r²SCAN gives Ta5Rh4Ir in P4/mmm, no. 123 an absorption cross section per unit volume of a small sphere in water from 400 to 700 nm of 10 μm²/μm³ and an absorption cross section per unit volume of a small sphere in water from 700 to 1350 nm of 6.7 μm²/μm³.
r²SCAN predicts that ScNbRh2 in P4/mmm, no. 123 has an absorption cross section per unit volume of a small sphere in water from 400 to 700 nm of 14 μm²/μm³ and an absorption cross section per unit volume of a small sphere in water from 700 to 1350 nm of 4.7 μm²/μm³.
r²SCAN gives MoNi3 in Pmmn an absorption cross section per unit volume of a small sphere in water from 400 to 700 nm of 6.6 μm²/μm³ and an absorption cross section per unit volume of a small sphere in water from 700 to 1350 nm of 2.5 μm²/μm³.
r²SCAN gives Y2Ni4In3 in Cmce, no. 64 an absorption cross section per unit volume of a small sphere in water from 400 to 700 nm of 18 μm²/μm³ and an absorption cross section per unit volume of a small sphere in water from 700 to 1350 nm of 6.1 μm²/μm³.
r²SCAN predicts that YMn4Ga4Al4 in I4/mmm, no. 139 has an absorption cross section per unit volume of a small sphere in water from 400 to 700 nm of 14 μm²/μm³ and an absorption cross section per unit volume of a small sphere in water from 700 to 1350 nm of 6.0 μm²/μm³.
r²SCAN predicts that LaHfIr2Al in I-4m2, no. 119 has an absorption cross section per unit volume of a small sphere in water from 400 to 700 nm of 14 μm²/μm³ and an absorption cross section per unit volume of a small sphere in water from 700 to 1350 nm of 6.5 μm²/μm³.
r²SCAN gives ScPt2Zn2 in P21/m, no. 11 an absorption cross section per unit volume of a small sphere in water from 400 to 700 nm of 17 μm²/μm³ and an absorption cross section per unit volume of a small sphere in water from 700 to 1350 nm of 5.3 μm²/μm³.
r²SCAN predicts that filled β-Mn-type Mo3Pd2N has an absorption cross section per unit volume of a small sphere in water from 400 to 700 nm of 8.3 μm²/μm³ and an absorption cross section per unit volume of a small sphere in water from 700 to 1350 nm of 2.7 μm²/μm³.
r²SCAN predicts that Nb3Mo2Pd in P4/mmm has an absorption cross section per unit volume of a small sphere in water from 400 to 700 nm of 10 μm²/μm³ and an absorption cross section per unit volume of a small sphere in water from 700 to 1350 nm of 2.9 μm²/μm³.
r²SCAN predicts that Zr2ZnSi2 in C2/m, no. 12 has an absorption cross section per unit volume of a small sphere in water from 400 to 700 nm of 12 μm²/μm³ and an absorption cross section per unit volume of a small sphere in water from 700 to 1350 nm of 4.9 μm²/μm³.
r²SCAN gives La2Pd3Sb in P63/mmc, no. 194 an absorption cross section per unit volume of a small sphere in water from 400 to 700 nm of 14 μm²/μm³ and an absorption cross section per unit volume of a small sphere in water from 700 to 1350 nm of 2.6 μm²/μm³.
r²SCAN predicts that La2Zn4Al3Si in P-4m2, no. 115 has an absorption cross section per unit volume of a small sphere in water from 400 to 700 nm of 12 μm²/μm³ and an absorption cross section per unit volume of a small sphere in water from 700 to 1350 nm of 4.6 μm²/μm³.
r²SCAN gives Ba3Zn2Ge2 in C2/m, no. 12 an absorption cross section per unit volume of a small sphere in water from 400 to 700 nm of 17 μm²/μm³ and an absorption cross section per unit volume of a small sphere in water from 700 to 1350 nm of 6.7 μm²/μm³.
r²SCAN predicts that ordered Zr0.5Ti0.5Fe in P4/mmm, no. 123 has an absorption cross section per unit volume of a small sphere in water from 400 to 700 nm of 13 μm²/μm³ and an absorption cross section per unit volume of a small sphere in water from 700 to 1350 nm of 6.5 μm²/μm³.
r²SCAN gives Zr2AuN in Cmcm, no. 63 an absorption cross section per unit volume of a small sphere in water from 400 to 700 nm of 18 μm²/μm³ and an absorption cross section per unit volume of a small sphere in water from 700 to 1350 nm of 4.3 μm²/μm³.
r²SCAN gives ScPd4Ga2Al in R-3m an absorption cross section per unit volume of a small sphere in water from 400 to 700 nm of 22 μm²/μm³ and an absorption cross section per unit volume of a small sphere in water from 700 to 1350 nm of 7.2 μm²/μm³.
r²SCAN predicts that YTa2Ga4 in I4/mmm, no. 139 has an absorption cross section per unit volume of a small sphere in water from 400 to 700 nm of 11 μm²/μm³ and an absorption cross section per unit volume of a small sphere in water from 700 to 1350 nm of 5.9 μm²/μm³.
r²SCAN gives SrAuIn in P-62m, no. 189 an absorption cross section per unit volume of a small sphere in water from 400 to 700 nm of 27 μm²/μm³ and an absorption cross section per unit volume of a small sphere in water from 700 to 1350 nm of 5.3 μm²/μm³.
r²SCAN gives DyMgPd in P-62m, no. 189 an absorption cross section per unit volume of a small sphere in water from 400 to 700 nm of 26 μm²/μm³ and an absorption cross section per unit volume of a small sphere in water from 700 to 1350 nm of 5.5 μm²/μm³.
r²SCAN gives ScZr2Ru4Al in R-3m, no. 166 an absorption cross section per unit volume of a small sphere in water from 400 to 700 nm of 9.7 μm²/μm³ and an absorption cross section per unit volume of a small sphere in water from 700 to 1350 nm of 7.0 μm²/μm³.
r²SCAN predicts that Sr2SnGe2 in Cmmm has an absorption cross section per unit volume of a small sphere in water from 400 to 700 nm of 15 μm²/μm³ and an absorption cross section per unit volume of a small sphere in water from 700 to 1350 nm of 10 μm²/μm³.
r²SCAN gives SrAg2InS4 in I-42m, no. 121 an absorption cross section per unit volume of a small sphere in water from 400 to 700 nm of 6.3 μm²/μm³ and an absorption cross section per unit volume of a small sphere in water from 700 to 1350 nm of 7.3 μm²/μm³.
r²SCAN gives Bi2InO6 in P321, no. 150 an absorption cross section per unit volume of a small sphere in water from 400 to 700 nm of 12 μm²/μm³ and an absorption cross section per unit volume of a small sphere in water from 700 to 1350 nm of 7.6 μm²/μm³.
r²SCAN gives MgNiZn in I4mm, no. 107 an absorption cross section per unit volume of a small sphere in water from 400 to 700 nm of 15 μm²/μm³ and an absorption cross section per unit volume of a small sphere in water from 700 to 1350 nm of 6.7 μm²/μm³.
r²SCAN+U predicts that KSrFeCmO6 in F-43m, no. 216 has an absorption cross section per unit volume of a small sphere in water from 400 to 700 nm of 25 μm²/μm³ and an absorption cross section per unit volume of a small sphere in water from 700 to 1350 nm of 5.7 μm²/μm³.
r²SCAN predicts that Y2Pt3AuSi4 in P-4m2, no. 115 has an absorption cross section per unit volume of a small sphere in water from 400 to 700 nm of 19 μm²/μm³ and an absorption cross section per unit volume of a small sphere in water from 700 to 1350 nm of 7.6 μm²/μm³.
r²SCAN gives ZrZnSi in P-6m2, no. 187 an absorption cross section per unit volume of a small sphere in water from 400 to 700 nm of 12 μm²/μm³ and an absorption cross section per unit volume of a small sphere in water from 700 to 1350 nm of 5.0 μm²/μm³.
r²SCAN gives HfNbN2 in Pbcm an absorption cross section per unit volume of a small sphere in water from 400 to 700 nm of 13 μm²/μm³ and an absorption cross section per unit volume of a small sphere in water from 700 to 1350 nm of 9.2 μm²/μm³.